{"compound": "AuY2", "space_group": "Pnma, No. 62", "method": "rev-vdW-DF2", "cell volume V [Å³]": 310.1, "number of formula units Z": 4}
{"compound": "La2PdSi3", "space_group": "Pmm2", "method": "GGA-PBEsol", "cell volume V [Å³]": 127.6, "number of atoms in the cell": 6}
{"compound": "Zn2CuY3", "space_group": "P4/mmm, No. 123", "method": "GGA-PBEsol", "cell volume V [Å³]": 127.2, "number of atoms in the cell": 6}
{"compound": "SnBa5", "space_group": "P4/mmm, No. 123", "method": "optPBE-vdW", "cell volume V [Å³]": 326.0, "number of atoms in the cell": 6, "volume per atom [Å³]": 54.34}
{"compound": "Mn5VTa4", "space_group": "P4/mmm, No. 123", "method": "r²SCAN+rVV10", "cell volume V [Å³]": 135.4, "number of atoms in the cell": 10, "volume per atom [Å³]": 13.54}
{"compound": "In2PAs", "space_group": "P3m1, No. 156", "method": "GGA-PBEsol", "cell volume V [Å³]": 214.1, "number of formula units Z": 2, "volume per atom [Å³]": 26.77}
{"compound": "NbNa3Se4", "space_group": "I-43m, No. 217", "method": "r²SCAN+rVV10", "cell volume V [Å³]": 403.4, "number of formula units Z": 2}
{"compound": "AuCu5Mg8Ge2", "space_group": "C2/m, No. 12", "method": "SevenNet-0 (machine-learned potential)", "cell volume V (32 atoms) [Å³]": 537.4}
{"compound": "argyrodite-type Ag7AsS6", "method": "r²SCAN0", "cell volume V [Å³]": 1168, "number of atoms in the cell": 56}
{"compound": "Zr2HfC", "space_group": "Cm, No. 8", "method": "r²SCAN", "cell volume V (152 atoms) [Å³]": 2795}
{"compound": "HfCdN2", "space_group": "I-42d, No. 122", "method": "r²SCAN+rVV10", "cell volume V (Z = 4) [Å³]": 246.2}
{"compound": "LuLiO2", "space_group": "I41/amd, No. 141", "method": "r²SCAN", "cell volume V (Z = 4) [Å³]": 190.1}
{"compound": "RuNiSrGe2", "space_group": "F222, No. 22", "method": "PET-OMat-S (machine-learned potential)", "cell volume V [Å³]": 377.1, "number of formula units Z": 4}
{"compound": "AuZn3Pt4", "space_group": "Fmm2, No. 42", "method": "r²SCAN", "cell volume V (Z = 4) [Å³]": 479.2, "volume per atom [Å³]": 14.97}
{"compound": "Sn3Si5", "space_group": "C2/c, No. 15", "method": "GGA-PBE", "cell volume V [Å³]": 822.9, "number of formula units Z": 4}
{"compound": "InScY2N4", "space_group": "C2/m, No. 12", "method": "PET-MAD-S 1.6+D3(BJ) (machine-learned potential)", "cell volume V [Å³]": 210.4, "number of atoms in the cell": 16}
{"compound": "LaRhPdSbAs", "space_group": "P4/nmm", "method": "GGA-PBEsol", "cell volume V [Å³]": 201.8, "number of formula units Z": 2}
{"compound": "strontium diphosphate", "space_group": "C2/m, No. 12", "method": "optB88-vdW", "cell volume V (Z = 2) [Å³]": 325.4}
{"compound": "SnSSe", "space_group": "P3m1, No. 156", "method": "PET-OMAD-S+D3(BJ) (machine-learned potential)", "cell volume V (Z = 2) [Å³]": 134.6, "volume per atom [Å³]": 22.43}
{"compound": "Hf2ScKO6", "space_group": "P4/mmm, No. 123", "method": "MACE-MPA-0 (machine-learned potential)", "cell volume V [Å³]": 134.9, "number of atoms in the cell": 10}
{"compound": "SbAs5P6", "space_group": "P31m, No. 157", "method": "rVV10", "cell volume V (Z = 1) [Å³]": 295.6}
{"compound": "B11 AuTi", "method": "MACE-MPA-0 (machine-learned potential)", "cell volume V [Å³]": 67.37, "number of formula units Z": 2}
{"compound": "Al2GaFe3", "space_group": "P63/mmc, No. 194", "method": "r²SCAN", "cell volume V (12 atoms) [Å³]": 159.5}
{"compound": "KNa5C6O12", "space_group": "P-1, No. 2", "method": "r²SCAN+rVV10", "cell volume V [Å³]": 571.2, "number of atoms in the cell": 48}
{"compound": "Sn7Be8GeAs16", "space_group": "I-4, No. 82", "method": "r²SCANh", "cell volume V [Å³]": 1393, "number of atoms in the cell": 64, "volume per atom [Å³]": 21.77}
{"compound": "ilmenite-type MnCoO3", "method": "SevenNet-l3i5 (machine-learned potential)", "cell volume V (hexagonal axes, 30 atoms) [Å³]": 303.0}
{"compound": "PdNaH3", "space_group": "Pm-3m, No. 221", "method": "r²SCAN", "cell volume V [Å³]": 45.80, "number of formula units Z": 1, "volume per atom [Å³]": 9.160}
{"compound": "Zn2GeTe4", "space_group": "I-42m, No. 121", "method": "MACE-MPA-0+D3(BJ) (machine-learned potential)", "cell volume V [Å³]": 416.2, "number of atoms in the cell": 14}
{"compound": "PtRh4Si2", "space_group": "R-3m, No. 166", "method": "vdW-DF3-opt1", "cell volume V (hexagonal axes) [Å³]": 300.9, "number of atoms in the cell": 21}
{"compound": "GaRhLi2", "space_group": "F-43m, No. 216", "method": "SevenNet-l3i5 (machine-learned potential)", "cell volume V (Z = 4) [Å³]": 216.9}
{"compound": "AlGa11O18", "space_group": "P3, No. 143", "method": "r²SCAN", "cell volume V (Z = 1) [Å³]": 286.2, "volume per atom [Å³]": 9.540}
{"compound": "Zn2STe", "space_group": "P3m1, No. 156", "method": "HSE", "cell volume V [Å³]": 194.8, "number of formula units Z": 2}